Simulation summary

| Compound | Symmetry | System | Functional | Remark | Result |
|---|---|---|---|---|---|
| La2Cu4AgGa3 | P-4m2 | - | r²SCAN | - | cell volume per atom 19 Å^3/atom |
| Nb3P | I-4 | - | r²SCAN+DMFT at 600 K with a fixed double counting | - | smaller of the magnetic-ion shares of the valence and conduction band edge states in DMFT, taken as 0 when no gap exists or a wide band sets it 0.00 % |
| cuprous oxide | Fd3̄m, No. 227 | electrons in the conduction band | HSE06+SOC | - | maximum power factor divided by relaxation time at 300 K 4.2 ×10¹⁰ W/(m K² s); maximum power factor divided by relaxation time at 600 K 12 ×10¹⁰ W/(m K² s); maximum power factor divided by relaxation time at 900 K 21 ×10¹⁰ W/(m K² s) |
| CsCl-type RuSi | Pm-3m | - | r²SCAN | - | cell volume per atom 12 Å^3/atom |
| La₂ZnIn intermetallic | Pmm2, No. 25 | - | r²SCAN | - | distance between the nearest zinc and indium atoms 3.26 Å; distance between the nearest lanthanum and indium atoms 3.29 Å; distance between the nearest lanthanum and zinc atoms 3.30 Å |
| nickel tin telluride (Ni₂SnTe₂) | P6₃/mmc, No. 194 | atomically thin sheet, 3 layers thick | r²SCAN+D3(BJ) | - | cleavage energy 0.7 J/m2 |
| Zr₃S₄Te₂ | P3m1, No. 156 | - | r²SCAN+D3(BJ) | - | average DOS within approximately ±0.2 eV of the Fermi level 0.204 states/eV per atom |
| BeGaNS | R3m, No. 160 | - | r²SCAN | - | high-frequency dielectric constant ε_∞ (r2SCAN) 5.52 |
| yttrium nickel zinc silicide (Y₂NiZnSi₂) | Pmm2, No. 25 | - | r²SCAN | - | average QTAIM atomic volume of Y 15.6 Å³; average QTAIM atomic volume of Ni 18.6 Å³; average QTAIM atomic volume of Zn 19.4 Å³; average QTAIM atomic volume of Si 22.2 Å³ |
| platinum zinc arsenide (Pt₈Zn₂As) | P4/mmm, No. 123 | - | r²SCAN | - | width of the hyperbolic frequency range 0.00 eV; mean imaginary dielectric constant ε₂ due to interband transitions at wavelengths of 800 to 2500 nm 42 |
| amorphous Ta56Pb29Ti8Ge7 oxide | - | - | r²SCAN+rVV10 | a learned potential made the glass; this method failed its lab check; its conductivities tend to be low | κ_AF at 300 K 0.551 W/(m K); thermal diffusivity at 300 K 0.263 mm²/s |
| F-43m ZnTe(111)B on R-3m La2GeI2(0001) | - | - | r²SCAN+rVV10 with HSE06 band edges | - | VBO (ZnTe − La₂GeI₂) 0.341 eV; CBO (ZnTe − La₂GeI₂) 1.74 eV |
| BaZn2Si2 | I4/mmm | - | r²SCAN | - | average formation energy E_f for a vacancy set 1.23 eV |
| FeIr₄ZnGa₂ intermetallic | P4/mmm, No. 123 | - | r²SCAN | - | cell volume per atom 14 Å^3/atom |
| 3R-tantalum disulfide | - | - | r²SCAN+rVV10 | - | conduction-band effective mass parallel to the ab plane 1.4 m0; electron effective mass along c 7.2 m0 |
| BaZnBi₂ intermetallic | I4/mmm, No. 139 | - | r²SCAN+rVV10 | - | absorption cross section per particle volume (C_abs/V) for a small sphere immersed in water, 400 to 700 nm 10 μm²/μm³; absorption cross section per particle volume (C_abs/V) for a small sphere immersed in water, 700 to 1350 nm 9.7 μm²/μm³ |